Task: estimate the r²SCAN result for BaCuSn₂ in Cmmm, #65.
Answer: energy above hull 70 meV/atom, cohesive energy 3.57 eV/atom, states at Fermi level 0.44 per eV per atom, unenhanced Sommerfeld coefficient 4.12 mJ/(mol K²), density 6.57 g/cm³ and formation energy with spin-orbit coupling -0.454 eV/atom